Calculated properties

* SnPd₆Sb₂ (P-62m, #189): HSE06 (remark: doubtful: it includes the strain energy of another functional's geometry) E_f -0.67 eV/atom
* Ni2ZrSnO6 (R3): r²SCAN+U electron effective mass for density of states calculations 0.45 mₑ, electron effective density of states (Nc) at 300 K 7.5e+18 per cm³, gap to the next-higher conduction band in the same spin channel 0.44 eV, E_CBM(opposite spin) − E_CBM 0.02 eV, hole effective mass 4.7 mₑ, density-of-states mass md* for holes 11 mₑ
* Y₃Te₂S (C2/m, #12): r²SCAN+rVV10 Vzz at the S nucleus -0.38 ×10²¹ V/m², S-site field-gradient asymmetry parameter 0.46, magnitude of e²qQ/h at the S site 0.642 MHz, maximum sulfur nuclear quadrupole resonance (NQR) frequency 0.332 MHz
* Ta7Ni6 (R-3m): MACE-MPA-0 (machine-learned potential) E_f -0.27 eV/atom
* MgGaAlTe4 (I-4): r²SCAN+SOC Seebeck tensor component Saa at 900 K without doping -304 μV/K, Sc (undoped, 900 K) -293 μV/K
* AlY₂F₉ (P-3m1, #164): r2SCAN elastic constant C11 141 GPa, elastic constant C12 50.8 GPa, elastic constant C13 79.8 GPa, elastic constant C33 112 GPa, elastic constant C44 75.0 GPa, elastic constant C14 -42.1 GPa
* SbTeBr (Pnma, #62): HSE06 computed Eg (direct) 1.56 eV
* Rb2BaO2 (R-3m): r²SCAN+rVV10 E_f -1.75 eV/atom
* AuCl₃ (P2₁/c, #14): HSE06 computed Eg (direct) 2.86 eV
* C14H10ClNO3S (P-1): r²SCAN+rVV10 shifted to the HSE06 gap long-wavelength refractive index 1.81, high-frequency dielectric constant 3.27, refractive index at 589 nm 1.86, zero-frequency electronic birefringence Δn(0) 0.224, 589 nm birefringence 0.251, Abbe's number 22
* W₂BaO₆(13-2) surface (C2/m, #12): r2SCAN surface energy σ 0.68 J m⁻²
* GaSrBaGe (Amm2, #38): r²SCAN+D3(BJ)-ATM+SOC E_f -0.63 eV/atom
* Zn₂Pt₉Sb (P4/mmm, #123): r2SCAN reflectivity for light of wavelength 450 nm 59 %, reflectivity for light of wavelength 550 nm 67 %, reflectivity for light of wavelength 633 nm 65 %, reflectivity for light of wavelength 650 nm 64 %
* VNa₃O₃S (R3c, #161): r2SCAN rms vibrational amplitude of sulfur in the c direction at 298 K 0.102 Å, √⟨u_⊥c²⟩ of S at 298 K 0.132 Å
* CuMgMnPtSe4 (P-1): r²SCAN+rVV10 highest magnetic moment on any atom 4.33 Bohr magnetons, saturation magnetisation μ_0M_s 0.00 T, magnitude of the spin polarisation of the Fermi-level density of states 0.00 %, FM stabilisation energy against the most favourable competing order -33 meV per magnetic atom
* IrSrF₆ (R-3, #148): SevenNet-l3i5 (machine-learned potential) lowest zone-center optical phonon frequency (negative if imaginary) 46.55 1/cm
* CdTl₂F₄ (I4/mmm, #139), on the lattice of Tl2ZnF4: r2SCAN mean nearest-neighbour distance 2.262 Å, mean Cd-site bond distance (CN = 6) 2.130 Å
* V₃B₄ (P4₂/nmc, #137): r2SCAN E_f -0.88 eV/atom [observed: V3B4 (Immm): formation enthalpy = -486.6 kJ/mol (298 K)]
* VCs₃S₄ (Pnma, #62): r²SCAN+rVV10 shifted to the HSE06 gap long-wavelength refractive index 2.10, high-frequency dielectric constant 4.41, refractive index at 589 nm 2.27, zero-frequency electronic birefringence Δn(0) 0.020, 589 nm birefringence 0.026, Abbe's number 6.7
* NiZr₂Y (P4mm, #99): r2SCAN width of the hyperbolic region 0.00 eV, ⟨ε2^inter⟩ (800–2500 nm) 47
* ZnPdF6 (R-3), In on Zn's site: r²SCAN with HSE06 band edges (remark: further charges may be stable) ε(+1/0) − Ev 2.43 eV, Ec − ε(+1/0) 1.43 eV
* C6H4PbS2 (P21/c): r²SCAN+rVV10 shifted to the HSE06 gap computed E_onset − Eg 0.36 eV, energy at which direct absorption first reaches 10 per micrometre 3.12 eV, 589 nm absorption coefficient due to k-conserving transitions 0.32 per μm, theoretical maximum power conversion efficiency of a 0.5 μm thick solar cell from direct absorption 15.1 %
* Mg₂Cs₂Po₃ (C2/m, #12): r²SCAN+rVV10 energy offset between the first and second valence bands 0.39 eV
* LaIrAs (P63/mmc): r2SCAN E_f -1.13 eV/atom
* In3AsSe6 (P-1), Se on In's site, site 2i at 0.35 0.64 0.64: r²SCAN+rVV10 with HSE06 band edges E_ZPL (hole capture, initial charge 0) 0.85 eV, Franck–Condon relaxation energy on hole trapping by the 0 charge state 0.49 eV, average phonon energy for hole capture in charge state 0 13 meV, Huang–Rhys factor (lower bound) for hole capture in the 0 charge state 36.8, classical barrier for nonradiative hole capture in charge state 0 0.07 eV
* Al₅Ni₂Hf (I4/mmm, #139), -4.5% biaxial strain in the (001) plane: r2SCAN DOS near EF (about ±0.2 eV) 0.254 states/eV per atom, energy difference ΔE with respect to the unstrained lattice 53.39 meV per atom, average of the two in-plane principal stresses (tension taken as positive) -14.26 GPa
* Zn₆Au₄La (P-6m2, #187): r2SCAN La 5d PDOS per atom integrated over occupied states 2.5, occupied La 5d band centre relative to EF -2.45 eV, La 4f PDOS per atom integrated over occupied states 0.2, occupied La 4f band centre relative to EF -2.03 eV, Au 5d PDOS per atom integrated over occupied states 9.7, occupied Au 5d band centre relative to EF -5.07 eV
* SnCdCa (P-62m, #189), holes: HSE06+SOC maximum PF/τ at 300 K 2.6 ×10¹⁰ W/(m K² s), maximum PF/τ at 600 K 8.3 ×10¹⁰ W/(m K² s), maximum PF/τ at 900 K 18 ×10¹⁰ W/(m K² s)
* anti-ReO3 Cu₃N: r2SCAN E above hull 242 meV per atom, crystal binding energy relative to isolated atoms 3.88 eV/atom, density 6.26 g cm⁻³ [observed: density = 5.84 g/cm³ (D0_9)]
* AlNdCaO₄ (Cmmm, #65): r2SCAN compression modulus 173 GPa
* AuLaSrSi₃ (Fmmm, #69): r2SCAN Vzz at the Sr nucleus 1.13 ×10²¹ V/m², Sr-site field-gradient asymmetry parameter 0.58, magnitude of e²qQ/h at the Sr site 8.33 MHz, maximum strontium nuclear quadrupole resonance (NQR) frequency 1.35 MHz, Vzz at the La nucleus -0.83 ×10²¹ V/m²
* SnLaTlBr₆ (P-31c, #163): r²SCAN+rVV10 volume per atom 38.1 A^3/atom